Task: estimate the HSE result for Li3YAs2 (space group P-3m1).
Answer: unit cell volume 104.0 Å³, number of atoms in the cell 6 and volume per atom 17.33 Å³

Task: estimate the EAM (force field) result for Au4Ag (space group C2/m) (remark: doubtful).
Answer: volume of the unit cell (Z = 2) 168.4 Å³

Task: estimate the r2SCAN+rVV10 result for Cs2Sn2S5 (space group I-42m).
Answer: unit cell volume 1250 Å³ and number of formula units Z 4

Task: estimate the r2SCAN+rVV10 result for HfSbSiSe6 (space group P-31m).
Answer: volume of the conventional unit cell 453.4 Å³ and number of atoms in the cell 18

Q: What does PET-OMAD-S (machine-learned potential) give for rock salt LaAs?
A: The cell volume V (8 atoms) is 231.2 Å³ and the volume per atom is 28.90 Å³.

Q: What does LAK give for Tl3AsS4 fangite?
A: The cell volume (Z = 4) is 982.7 Å³ and the volume per atom is 30.71 Å³.

Task: estimate the PET-OMAD-S (machine-learned potential) result for Cs2PbCdBr6 (space group Pmm2).
Answer: cell volume V 368.4 Å³, number of formula units Z 1 and volume per atom 36.84 Å³

Task: estimate the r²SCAN result for Hf2CoIrSb2 (space group Pm).
Answer: unit-cell volume (Z = 4) 470.6 Å³